First-principles data

Compound & Symmetry & Functional & Remark & Result \\
\hline
NbO$_2$ & C2/m & HSE06 with spin–orbit coupling & - & undoped Seebeck coefficient α at 300 K (scattering rate ∝ DOS) -390 μV/K; undoped Seebeck coefficient α at 600 K (scattering rate ∝ DOS) -268 μV/K; undoped Seebeck coefficient α at 900 K (scattering rate ∝ DOS) -214 μV/K \\
Cu2S & P43212 & r2SCAN with spin–orbit coupling & The undoped crystal's own electrons and holes change the coefficient by 10 μV/K or more up to 10¹⁹ per cm³ at 900 K, and the second set's often at heavier doping and lower temperature too. Those values, of which some even have their sign reversed, hang on the gap, and on giving electrons and holes the same relaxation time. r2SCAN usually makes a gap too narrow & undoped Seebeck coefficient α at 600 K (scattering rate ∝ DOS) -707 μV/K; undoped Seebeck coefficient α at 900 K (scattering rate ∝ DOS) -456 μV/K \\
SmIrSi3 & I4mm & HSE06 hybrid DFT & - & undoped Seebeck coefficient α at 300 K (scattering rate ∝ DOS) 9 μV/K; undoped Seebeck coefficient α at 600 K (scattering rate ∝ DOS) 14 μV/K; undoped Seebeck coefficient α at 900 K (scattering rate ∝ DOS) 17 μV/K \\
BaYCuTe$_3$ & Cmcm & HSE06 with spin–orbit coupling & - & undoped Seebeck coefficient α at 600 K (scattering rate ∝ DOS) 77 μV/K; undoped Seebeck coefficient α at 900 K (scattering rate ∝ DOS) -45 μV/K \\
3R-MoS2 & R3m & HSE06 with spin–orbit coupling & - & undoped Seebeck coefficient α at 900 K (scattering rate ∝ DOS) 634 μV/K \\
AuCdSb & F$\bar{4}$3m & HSE06 with spin–orbit coupling & - & undoped Seebeck coefficient α at 300 K (scattering rate ∝ DOS) 4 μV/K; undoped Seebeck coefficient α at 600 K (scattering rate ∝ DOS) 6 μV/K; undoped Seebeck coefficient α at 900 K (scattering rate ∝ DOS) 5 μV/K \\
MgGa$_2$Te$_4$ & I$\bar{4}$ & r2SCAN with spin–orbit coupling & - & undoped Seebeck coefficient α at 900 K (scattering rate ∝ DOS) -312 μV/K \\
Cu$_2$InGaTe$_4$ & I$\bar{4}$2m & HSE06 with spin–orbit coupling & - & undoped Seebeck coefficient α at 300 K (scattering rate ∝ DOS) -688 μV/K; undoped Seebeck coefficient α at 600 K (scattering rate ∝ DOS) -432 μV/K; undoped Seebeck coefficient α at 900 K (scattering rate ∝ DOS) -316 μV/K \\
Bi2Ge3Te6 & R-3m & HSE06 with spin–orbit coupling & - & undoped Seebeck coefficient α at 300 K (scattering rate ∝ DOS) 225 μV/K; undoped Seebeck coefficient α at 600 K (scattering rate ∝ DOS) -42 μV/K; undoped Seebeck coefficient α at 900 K (scattering rate ∝ DOS) -91 μV/K \\
Ca$_2$BiIrO$_8$ & Cmmm & r2SCAN with spin–orbit coupling & The undoped crystal's own electrons and holes change the coefficient by 10 μV/K or more up to 10¹⁹ per cm³ at 600 K and up to 10²⁰ at 900 K, and the second set's often at heavier doping and lower temperature too. Those values hang on the gap, and on giving electrons and holes the same relaxation time. r2SCAN usually makes a gap too narrow. HSE06 gives these bands a gap of 1.25 eV & undoped Seebeck coefficient α at 300 K (scattering rate ∝ DOS) 343 μV/K; undoped Seebeck coefficient α at 600 K (scattering rate ∝ DOS) 354 μV/K; undoped Seebeck coefficient α at 900 K (scattering rate ∝ DOS) 271 μV/K \\
CaRh$_2$Ge$_2$ & I4/mmm & r2SCAN with spin–orbit coupling & The undoped crystal's own electrons and holes change the coefficient by 10 μV/K or more up to 10²¹ per cm³ at 300 K, up to 10²¹ at 600 K and up to 10²¹ at 900 K, and the second set's often at heavier doping and lower temperature too. Those values hang on the overlap, and on giving electrons and holes the same relaxation time. HSE06 gives these bands no gap & undoped Seebeck coefficient α at 300 K (scattering rate ∝ DOS) 7 μV/K; undoped Seebeck coefficient α at 600 K (scattering rate ∝ DOS) 10 μV/K; undoped Seebeck coefficient α at 900 K (scattering rate ∝ DOS) 13 μV/K \\
PdSnS3 & C2/m & r2SCAN with spin–orbit coupling & The undoped crystal's own electrons and holes change the coefficient by 10 μV/K or more up to 10¹⁸ per cm³ at 900 K, and the second set's often at heavier doping and lower temperature too. Those values hang on the gap, and on giving electrons and holes the same relaxation time. r2SCAN usually makes a gap too narrow. HSE06 gives these bands a gap of 1.97 eV & undoped Seebeck coefficient α at 600 K (scattering rate ∝ DOS) -714 μV/K; undoped Seebeck coefficient α at 900 K (scattering rate ∝ DOS) -492 μV/K \\
TiSnS3 & Pnma & HSE06 with spin–orbit coupling & - & undoped Seebeck coefficient α at 600 K (scattering rate ∝ DOS) 580 μV/K; undoped Seebeck coefficient α at 900 K (scattering rate ∝ DOS) 391 μV/K \\
Cu$_2$ZnGeTe$_3$S & Cm & r2SCAN with spin–orbit coupling & The undoped crystal's own electrons and holes change the coefficient by 10 μV/K or more up to 10¹⁹ per cm³ at 300 K, up to 10²⁰ at 600 K and up to 10²⁰ at 900 K, and the second set's often at heavier doping and lower temperature too. Those values, of which some even have their sign reversed, hang on the overlap, and on giving electrons and holes the same relaxation time. r2SCAN can close a real gap. HSE06 gives these bands a gap of 0.41 eV & undoped Seebeck coefficient α at 300 K (scattering rate ∝ DOS) -56 μV/K; undoped Seebeck coefficient α at 600 K (scattering rate ∝ DOS) -56 μV/K; undoped Seebeck coefficient α at 900 K (scattering rate ∝ DOS) -50 μV/K \\
SbS$_2$ & C2/m & HSE06 with spin–orbit coupling & - & undoped Seebeck coefficient α at 900 K (scattering rate ∝ DOS) -78 μV/K \\
BaHfOS2 & P4/mmm & r2SCAN with spin–orbit coupling & - & undoped Seebeck coefficient α at 900 K (scattering rate ∝ DOS) -852 μV/K \\